Computed values

Mg2Ni6N (Fm-3m) was studied in r2SCAN (remark: metallic, and in good metals electrons carry most of the heat), where its K/G equals 2.75, its v_l equals 5.97 km/s, its transverse elastic wave velocity v_t equals 2.96 km/s, its average acoustic velocity equals 3.32 km/s, its Debye temperature T_D equals 444 K and its κ_min equals 1.3 W/(m K).
Ge2As2Te5 (P-3m1) was studied in r²SCAN+rVV10, where its K/G equals 1.36, its v_l equals 3.52 km/s, its transverse elastic wave velocity v_t equals 2.14 km/s, its average acoustic velocity equals 2.37 km/s, its Debye temperature T_D equals 234 K and its κ_min equals 0.48 W/(m K).